r2SCAN run on Sc2MgAu4Al [R-3m] finished: interband ε2 averaged over 800–2500 nm = 41
r2SCAN run on tetragonal Sn2V [I4/mcm] finished: electric field gradient Vzz at V = -2.62 ×10²¹ V/m², electric field gradient asymmetry η at the vanadium nucleus = 0.00, magnitude of the V quadrupole coupling constant = 3.30 MHz, max. NQR freq. (V) = 0.706 MHz, electric field gradient Vzz at Sn = -18.9 ×10²¹ V/m², electric field gradient asymmetry η at the tin nucleus = 0.20